At the r²SCAN level, Sr3Pd2 (space group R-3) shows a Pd 4d electron count per atom (filled states) of 9.7 and an occupied Pd 4d band centre relative to EF of -2.63 eV. According to r²SCAN+rVV10, monoclinic HgMgRbBr₅ (space group C2/c, #15) has a Rb 4p electron count per atom (filled states) of 6.0, a band center ε_4p − E_VBM of occupied Rb states of -9.07 eV, a Hg 5d electron count per atom (filled states) of 10, a band center ε_5d − E_VBM of occupied Hg states of -5.51 eV, a Br 4p electron count per atom (filled states) of 5.7 and a band center ε_4p − E_VBM of occupied Br states of -1.31 eV. At the r²SCAN+rVV10 level, trigonal RuCuCs₂Cl₆ (space group P-3m1, #164) shows a Cl 3p electron count per atom (filled states) of 5.5 and an occupied Cl 3p band centre relative to EF of -3.79 eV. According to r²SCAN, monoclinic Zn₃Mo₄Zr₂C₃ (space group C2/c, #15) has a C 2p electron count per atom (filled states) of 3.1 and an occupied C 2p band centre relative to EF of -4.99 eV. At the r²SCAN level, tetragonal Ga₄InAu₃Sr₂ (space group P-4m2, #115) shows an Au 5d electron count per atom (filled states) of 9.6, an occupied Au 5d band centre relative to EF of -5.07 eV, an In 5s electron count per atom (filled states) of 1.1, an occupied In 5s band centre relative to EF of -6.06 eV, an In 5p electron count per atom (filled states) of 2.3 and an occupied In 5p band centre relative to EF of -3.54 eV. At the r²SCAN level, orthorhombic Ta₃O₇F (space group Cmmm, #65) shows a Ta 5d electron count per atom (filled states) of 2.2, a band center ε_5d − E_VBM of occupied Ta states of -4.17 eV, an O 2p electron count per atom (filled states) of 4.9, a band center ε_2p − E_VBM of occupied O states of -2.73 eV, a F 2p electron count per atom (filled states) of 5.6 and a band center ε_2p − E_VBM of occupied F states of -4.32 eV. According to r²SCAN, hexagonal VTa₃Se₆ (space group P6₃22, #182) has a Ta 5d electron count per atom (filled states) of 4.1, an occupied Ta 5d band centre relative to EF of -3.18 eV, a V 3d electron count per atom (filled states) of 3.8, an occupied V 3d band centre relative to EF of -2.22 eV, a Se 4p electron count per atom (filled states) of 4.4 and an occupied Se 4p band centre relative to EF of -4.25 eV. According to r²SCAN, monoclinic Ir₂BaGe₂ (space group P2₁/c, #14) has a Ge 4p electron count per atom (filled states) of 3.0 and an occupied Ge 4p band centre relative to EF of -3.71 eV. According to r²SCAN, rhombohedral RaLi₄P₂ (space group R-3m, #166) has a P 3p electron count per atom (filled states) of 4.9 and a band center ε_3p − E_VBM of occupied P states of -1.26 eV. At the r²SCAN level, TiIrP (space group P21/m) shows a Ti 3d electron count per atom (filled states) of 3.0, an occupied Ti 3d band centre relative to EF of -2.55 eV, an Ir 5d electron count per atom (filled states) of 7.9, an occupied Ir 5d band centre relative to EF of -4.01 eV, a P 3p electron count per atom (filled states) of 3.7 and an occupied P 3p band centre relative to EF of -5.80 eV. According to r²SCAN, hexagonal Sc₁₀Ge₃As₃ (space group P-62m, #189) has an As 4s electron count per atom (filled states) of 1.6, an occupied As 4s band centre relative to EF of -11.81 eV, an As 4p electron count per atom (filled states) of 4.0 and an occupied As 4p band centre relative to EF of -3.80 eV. At the r²SCAN+rVV10 level, tetragonal CuLa₂Sb₄ (space group P-4m2, #115) shows a La 5d electron count per atom (filled states) of 2.2, an occupied La 5d band centre relative to EF of -2.38 eV, a La 4f electron count per atom (filled states) of 0.2, an occupied La 4f band centre relative to EF of -1.39 eV, a Cu 3d electron count per atom (filled states) of 9.7 and an occupied Cu 3d band centre relative to EF of -3.32 eV. At the r²SCAN+U level, tetragonal Sn₂MnO₆ (space group P4₂/mnm, #136) shows a Mn 3d electron count per atom (filled states) of 4.7, a band center ε_3d − E_VBM of occupied Mn states of -4.23 eV, a Sn 5s electron count per atom (filled states) of 0.6, a band center ε_5s − E_VBM of occupied Sn states of -6.84 eV, a Sn 5p electron count per atom (filled states) of 0.8 and a band center ε_5p − E_VBM of occupied Sn states of -4.26 eV. At the r²SCAN level, cubic AlPtPdMn (space group F-43m, #216) shows a Mn 3d electron count per atom (filled states) of 5.5, an occupied Mn 3d band centre relative to EF of -3.39 eV, a Pd 4d electron count per atom (filled states) of 9.4, an occupied Pd 4d band centre relative to EF of -3.71 eV, a Pt 5d electron count per atom (filled states) of 9.1 and an occupied Pt 5d band centre relative to EF of -4.03 eV. According to r²SCAN, Ca2CuAu3Ge4 (space group P-4m2) has a Ge 4p electron count per atom (filled states) of 3.3 and an occupied Ge 4p band centre relative to EF of -3.31 eV. At the r²SCAN level, monoclinic In₂Ni₄Ca₃ (space group C2/m, #12) shows a Ni 3d electron count per atom (filled states) of 9.0, an occupied Ni 3d band centre relative to EF of -1.51 eV, an In 5s electron count per atom (filled states) of 1.5, an occupied In 5s band centre relative to EF of -6.07 eV, an In 5p electron count per atom (filled states) of 2.9 and an occupied In 5p band centre relative to EF of -2.49 eV.